Computed values

| Formula | Symmetry | Functional | Result |
|---|---|---|---|
| 4H hexagonal Ag | - | EAM (force field) | conventional cell volume 68.41 Å³; number of atoms in the cell 4 |
| BO₂Rb | R-3m, #166 | r²SCAN | conventional cell volume (hexagonal axes, Z = 3) 263.2 Å³ |
| GePb | Pmma, #51 | r²SCAN | conventional cell volume 127.5 Å³; number of atoms in the cell 4 |
| STe₃Zn₄ | R3m, #160 | MACE-MPA-0 (machine-learned potential) | conventional cell volume (hexagonal axes) 659.4 Å³; number of atoms in the cell 24 |
| CoRuO4 | Cmmm | r²SCAN+U | conventional cell volume (Z = 2) 114.4 Å³ |
| BrF₁₀I₂K₃ | Cmmm, #65 | PBE | conventional cell volume (Z = 2) 917.1 Å³ |
| O₃TlU | Pm-3m, #221 | r²SCAN | conventional cell volume 81.15 Å³; number of atoms in the cell 5; volume per atom 16.23 Å³ |
| HgBe3STe3 | Amm2 | r²SCAN+rVV10 | conventional cell volume (Z = 2) 368.8 Å³ |